Q: What does r2SCAN with HSE06's shift give for 90ZrO2–5GeO2–5HfO2 glass (mol%) (remark: a learned potential made the glass)?
A: The calculated Tauc band gap is 5.04 eV and the index of refraction at 633 nm is 2.181.

Task: estimate the r2SCAN with HSE06's shift result for 95SiO2–5MgO glass (mol%) (remark: a learned potential made the glass).
Answer: calculated Tauc band gap 7.607 eV and index of refraction at 633 nm 1.469

Task: estimate the r2SCAN with HSE06's shift result for 56.2Al2O3–32.8ZrO2–10.9SrO glass (mol%) (remark: a learned potential made the glass).
Answer: calculated Tauc band gap 5.684 eV and index of refraction at 633 nm 1.798

Q: What does r2SCAN with HSE06's shift give for As44Ge25Se31 glass (remark: a learned potential made the glass; this method failed a lab check: Tauc gap, between like materials)?
A: The calculated Tauc band gap is 0.994 eV.

Task: estimate the r2SCAN with HSE06's shift result for 41.8Al2O3–58.2HfO2 glass (mol%) (remark: a learned potential made the glass).
Answer: calculated Tauc band gap 5.808 eV and index of refraction at 633 nm 1.876

Task: estimate the r2SCAN with HSE06's shift result for amorphous Sb48Ge16Te36 (remark: a learned potential made the glass; this method failed a lab check: Tauc gap, between like materials).
Answer: calculated Tauc band gap 0.426 eV

Task: estimate the r2SCAN with HSE06's shift result for 78GeO2–22PbO glass (mol%) (remark: a learned potential made the glass).
Answer: calculated Tauc band gap 4.033 eV and index of refraction at 633 nm 1.828

Task: estimate the r2SCAN with HSE06's shift result for Ge21Te70Se9 glass (remark: a learned potential made the glass; this method failed a lab check: Tauc gap, between like materials).
Answer: calculated Tauc band gap 0.724 eV